First-principles data

Compound & Space group & System & Functional & Remark & Calculated energy gap [eV] & experimental value \\
\hline
Ir$_2$Ga$_2$Si & P-3m1, no. 164 & - & HSE06 hybrid DFT & - & 0.00 & - \\
Mg$_2$CoCu$_3$O$_6$ & Pm, no. 6 & ++− spin pattern & HSE06 hybrid DFT & doubtful: the run may have ended in a false, metastable or unconverged electronic or spin state & 0.51 & - \\
InSn$_2$Te$_4$ & I-42d, no. 122 & (110) surface plane, d$_{slab}$ = 11.1 Å & HSE06 hybrid DFT & - & 0.00 & - \\
K3TcH8 & I-42m & - & HSE06 hybrid DFT & - & 3.62 & - \\
ordered Hg$_{0.2}$Cd$_{0.8}$Se & R3m, no. 160 & - & HSE06 hybrid DFT & - & 0.97 & - \\
C13H13ClN2O & P-1 & - & HSE06 hybrid DFT & - & 2.45 & - \\
KCuCoCl5 & C2/c & - & HSE06 hybrid DFT & - & 2.24 & - \\
In5GaP4Sb2 & Pmm2 & -1.6% biaxial strain in the (010) plane & HSE06 hybrid DFT & - & 0.54 & - \\
Ta$_2$GeP & Pc, no. 7 & - & HSE06 hybrid DFT & - & 0.00 & - \\
Rb$_3$UNp$_3$Se$_8$ & R-3m, no. 166 & - & HSE06 hybrid DFT & - & 1.72 & - \\
Au$_2$InSn & Pm, no. 6 & - & HSEsol & - & 0.00 & - \\
Ta$_7$VAu$_4$ & I4mm, no. 107 & - & HSE06 hybrid DFT & - & 0.00 & - \\
Sc$_4$PdNi$_3$ & R-3m, no. 166 & - & PBEsol+DMFT & - & 0.00 & - \\
Cs$_4$HI$_2$Br & P2/m, no. 10 & - & r2SCAN+rVV10 & - & 3.47 & - \\
C$_{14}$H$_{32}$I$_4$P$_2$Se$_2$ & P-1, no. 2 & - & HSE06 hybrid DFT & - & 2.70 & - \\
Pt$_8$Ag & I4/mmm, no. 139 & lattice parameters set to Fe$_8$Ag values & MVS & - & 0.00 & - \\
SnHfSi2O8 & Cmm2 & on the lattice of SnGeSi2O8 & HSE06 hybrid DFT & - & 5.32 & - \\
K3La2HoTe6 & C2/m & - & r2SCAN+rVV10 & 4f levels left out & 1.81 & - \\
Ca$_4$Al$_2$Si$_2$O$_{11}$ & R-3c, no. 167 & - & HSE06 hybrid DFT & - & 6.58 & - \\
SnGeO2 & P4/nmm & - & r2SCAN+rVV10 & - & 0.88 & - \\
Sb$_2$Se$_3$ & Fdd2, no. 43 & - & GW (G0W0@HSE06) & - & 0.62 & Sb2Se3 (Pnma): band gap 1.2 eV (300 K) \\
Au$_2$Sn$_2$Sb & Cc, no. 9 & - & HSE06 hybrid DFT & - & 0.00 & - \\
AgHg2AlTe4 & I-42m & at 1.5 GPa & HSE06 hybrid DFT & - & 1.02 & - \\
fcc Au & - & ε$_{biax}$ = -1.5% in the (111) plane & HSEsol & - & 0.00 & unstrained Au (Fm-3m): band gap 0 eV (a metal, no gap) \\
Sr$_2$Pd$_2$TeSeO$_{12}$ & C2, no. 5 & - & DFT (PBEsol) & - & 1.72 & - \\
AlZrTe & P4/nmm & - & r2SCAN meta-GGA & - & 0.00 & - \\
Hg$_4$Te$_2$SSe & Cm, no. 8 & lattice parameters set to Cd$_4$Te$_2$SSe values & HSE06 hybrid DFT & - & 0.00 & - \\
CsNb$_6$I$_{11}$ & P6$_3$22, no. 182 & - & HSE06 hybrid DFT & - & 1.24 & - \\
Mn$_3$Fe$_2$Ge$_3$O$_{12}$ garnet & - & - & HSE06 hybrid DFT & - & 3.25 & - \\
Sr$_2$TiS$_8$O$_{28}$ & P2$_1$/c, no. 14 & - & HSE06 hybrid DFT & - & 3.53 & - \\
Sr$_2$Cu$_2$ZrS$_5$ & C2/m, no. 12 & - & HSE06 hybrid DFT & - & 0.91 & - \\
Na$_2$LiRuF$_6$ & P2$_1$/c, no. 14 & - & HSE06 hybrid DFT & - & 2.74 & - \\